Computed values

We ran DFT-HSE06 on orthorhombic Mg₃Ti₃In₂ in #38 and found that its volume is 19.5 Å³/atom.

We ran DFT-PBEsol on tetragonal CaZnO₂ in #115 (remark: doubtful: the cell is unstable against strain in DFT) and found that its elastic constant C11 is 166.6 GPa, its elastic constant C12 is 187.8 GPa, its elastic constant C13 is 76.78 GPa, its elastic constant C33 is 55.18 GPa and its elastic constant C44 is 19.56 GPa.

When boron in an interstitial position in triclinic Ba₂Ru₇O₁₈ in #2 is calculated with DFT-r2SCAN (remark: may include the filling of a band), the binding energy of one added B atom is 3.23 eV.

When triclinic C₆H₁₅Cu₆NS₅ in #2 is calculated with r²SCAN+rVV10, the mean Bader charge (N) is -1.49 e, the mean Bader charge (H) is 0.05 e, the mean Bader charge (Cu) is 0.47 e, the mean Bader charge (C) is 0.02 e and the mean Bader charge (S) is -0.45 e.

When tetragonal ScPd₂Ag in #123 is calculated with DFT-r2SCAN, the energy of formation is -0.64 eV/atom.

When orthorhombic TlBrO₄ in #62 is calculated with DFT-r2SCAN, the energy above hull is 342 meV/atom, the cohesive energy is 2.49 eV/atom, the density is 5.42 g/cm³ and the formation energy with spin-orbit coupling is 0.009 eV/atom.

We ran r²SCAN+rVV10 on C6H10Cl2Cu2N2O2 in C2/c and found that its field gradient Vzz (N) is -7.05 ×10²¹ V/m², its field gradient's asymmetry (N) is 0.25, its quadrupole coupling size (N) is 3.48 MHz, its highest NQR line (N) is 2.83 MHz, its field gradient Vzz (Cu) is -5.33 ×10²¹ V/m² and its field gradient's asymmetry (Cu) is 0.39.

We ran r²SCAN+rVV10 on triclinic C₁₈H₂₀N₂NiO₄ in #2 and found that its electron density of states mass is 23 m_e, its effective density of conduction states at 300 K is 2.8e+21 per cm³, its distance to the next conduction band is 0.31 eV, its hole mass is 6.3 m_e, its hole density of states mass is 8.9 m_e and its effective density of valence states at 300 K is 6.6e+20 per cm³.

When tetragonal CsKRb₂Ag₄Te₄ in #107 is calculated with DFT-r2SCAN, the lowest optical phonon at the zone centre (negative if imaginary) is 30.94 cm⁻¹.

When tetragonal MnGe₂O₆ in #136 is calculated with r²SCAN+U, the electron density of states mass is 3.0 m_e, the effective density of conduction states at 300 K is 1.3e+20 per cm³, the distance to the next conduction band of its spin is 0.00 eV, the distance to the conduction bottom of the other spin is 0.64 eV, the hole mass is 1.5 m_e and the hole density of states mass is 0.95 m_e.

When AgNCO in P21/m (at 4.5 GPa) is calculated with r²SCAN+D3(BJ), the calculated smallest direct gap is 3.433 eV.

When orthorhombic ZrFeP in #62 is calculated with DFT-r2SCAN, the mean on site force constant (Zr) is 202 N/m, the mean on site force constant (Fe) is 128 N/m and the mean on site force constant (P) is 192 N/m.

When Na3Ca2EuBiSb2 in Amm2 is calculated with r²SCAN+rVV10 shifted to the HSE06 gap, the calculated onset above band gap is 0.03 eV, the onset of direct absorption at 10 per μm is 2.66 eV, the direct absorption at 589 nm is 5.4 per μm and the efficiency of an ideal solar cell 0.5 μm thick by direct absorption is 30.4 %.

We ran DFT-HSE06 on monoclinic CsAgHBr₃ in #12 and found that its calculated band gap is 3.59 eV.

When lithium substituting for strontium in tetragonal SrTiO₃ in #99 is calculated with DD-RSH-CAM (remark: By its imaginary polar vibration the perfect crystal would distort at 0 K, and these numbers are for the undistorted form), the transition level above valence band (+1/-1) is 1.07 eV and the transition level below conduction band (+1/-1) is 3.25 eV.

We ran r²SCAN+rVV10 on tetragonal KAgSe in #129 and found that its electrons per atom (filled shells, K 3p) is 6.0, its band centre from the valence band top (filled shells, K 3p) is -14.06 eV, its electrons per atom (filled shells, Ag 4d) is 9.9, its band centre from the valence band top (filled shells, Ag 4d) is -3.57 eV, its electrons per atom (filled shells, Se 4p) is 5.1 and its band centre from the valence band top (filled shells, Se 4p) is -2.17 eV.